DFT results

Sc₂Zr₃N₄ [No. 12] by r2SCAN → logarithmic average phonon frequency ω_log in r2SCAN 32.2 meV, clean-limit London penetration depth (r2SCAN) 57 nm, clean-limit coherence length (r2SCAN) 181 nm, relative width of the superconducting gap distribution on the Fermi surface (r2SCAN functional) 61 %, electron–phonon coupling constant times mean square phonon energy in r2SCAN 855 meV², pair-breaking current density in the absence of defects 17.1 MA/cm²